We ran r2SCAN meta-GGA on SrZn2GeSi (I4mm) and found that its reflectance (450 nm) is 56 %, its reflectance (550 nm) is 50 %, its reflectance (633 nm) is 51 % and its reflectance (650 nm) is 51 %.

We ran HSE06 hybrid DFT on ZnNi2O4 (I41/amd) and found that its sizes of the largest moments within atomic spheres (Ni) is 0.88 μB.

When Gd(IO3)3 (P21/c) is calculated with r2SCAN meta-GGA (remark: without LO-TO splitting), the top optical phonon is 871 cm-1.

We ran r2SCAN meta-GGA on the Ta12B2N5 (010) surface (Cm) and found that its surface energy is 3.07 J/m2.